Computed values

Compound & Symmetry & Method & Remark & Result \\
\hline
MgNaO₆WY & P2₁ & r2SCAN & signs depend on the cell's orientation & piezoelectric modulus d14 -0.1 pC/N; piezoelectric modulus d16 4.8 pC/N; piezoelectric modulus d21 1.9 pC/N; piezoelectric modulus d22 0.7 pC/N; piezoelectric modulus d23 0.9 pC/N; piezoelectric modulus d25 -2.2 pC/N \\
Gd₃O₇Os & Amm2 & r2SCAN and HSE06 & signs depend on the cell's orientation & piezoelectric modulus d15 1.4 pC/N; piezoelectric modulus d24 -0.5 pC/N; piezoelectric modulus d31 15.2 pC/N; piezoelectric modulus d32 8.0 pC/N; piezoelectric modulus d33 -60.1 pC/N \\